We ran r²SCAN on PuVO5 [C2/c] and found that its E$_{form}$ is -2.73 eV atom⁻¹.
When MnCo [Pmma, #51] (pressurized to 8 GPa) is calculated with optB86b-vdW, the frequency of the lowest Γ-point optical mode (negative values denote imaginary frequencies) is 158.4 1/cm.
When Mg6NiO8 [Fm-3m] is calculated with r2SCAN, harmonic, the lowest optical phonon frequency ω$_{opt}$(Γ) in r2SCAN (< 0 if imaginary) is 233 1/cm, the highest optical phonon frequency at the Gamma point calculated with r2SCAN without LO/TO splitting is 592 1/cm, the DFT (r2SCAN) frequency of the lowest-lying period-doubling lattice mode (imaginary taken as negative) is 148 1/cm, the frequency of the most unstable phonon mode from r2SCAN (negative, or 0 if all modes are stable) is 0 1/cm, the highest frequency in the r²SCAN phonon dispersion is 688 1/cm and the r2SCAN phonon frequency averaged over all modes is 418 1/cm.
When Ba2NiIrO6 [Fm-3m] is calculated with r2SCAN+U, the Ir–O nearest-neighbor distance is 1.94 Å, the Ni–O nearest-neighbor distance is 2.09 Å and the Ba–O nearest-neighbor distance is 2.85 Å.
We ran r2SCAN+U on ZnCrF6 [R-3] and found that its Curie point temperature is 5.8 K, its magnetic ordering temperature in the mean-field approximation is 7.5 K, its Curie–Weiss temperature is 7.5 K, its bandwidth of the spin-wave dispersion is 3.1 meV, its spin wave stiffness D is 7.9 meV Å² and its A$_{exch}$ is 0.07 pJ/m.
When Mg2Zn2STe3 [Pmm2] (+3% uniaxial strain along [100]) is calculated with r2SCAN+D4, the energy difference ΔE with respect to the unstrained lattice is 4.081 meV/atom and the uniaxial stress (tension positive) is 1.526 GPa.
We ran r2SCAN+SOC on VRuBi [F-43m] and found that its mean atomic volume is 19.2 Å3/atom.
When Fe$_{14}$InSn [P4/mmm, #123] is calculated with r²SCAN, the calculated band gap is 0.00 eV.
When HgHI [P1, #1] is calculated with HSE06+D3(BJ), the frequency of the lowest Γ-point optical mode (negative values denote imaginary frequencies) is -62.58 1/cm.
When Pd$_{5}$Ag$_{4}$ [I4/mmm, #139] is calculated with GGA-PBEsol, the calculated band gap is 0.00 eV.
When Hf$_{4}$Zr$_{8}$C$_{8}$S$_{5}$ [R3m, #160] is calculated with r²SCAN, the density ρ is 7.47 g/cm3, the energy relative to the most stable decomposition products is 65 meV/atom, the atomization energy per atom is 7.21 eV atom⁻¹ and the density of states at the Fermi level is 0.32 per eV per atom.
We ran GGA-PBEsol on CaZr2Ir2 [I4/mmm] and found that its E$_{form}$ is -0.64 eV atom⁻¹.